DFT results

AlZn₂Ni (Pmmn, No. 59) by DFT (r2SCAN) → quadrupole coupling size (Zn) 2.50 MHz, highest NQR line (Zn) 0.695 MHz, field gradient Vzz (Al) 1.01 ×10²¹ V/m², field gradient's asymmetry (Al) 0.52, quadrupole coupling size (Al) 3.57 MHz, highest NQR line (Al) 1.02 MHz
strontium chlorite (Ccce, No. 68) by r2SCAN+rVV10 → quadrupole coupling size (Cl) 108 MHz, highest NQR line (Cl) 56.2 MHz, field gradient Vzz (O) 23.8 ×10²¹ V/m², field gradient's asymmetry (O) 0.34, quadrupole coupling size (O) 14.7 MHz, highest NQR line (O) 4.32 MHz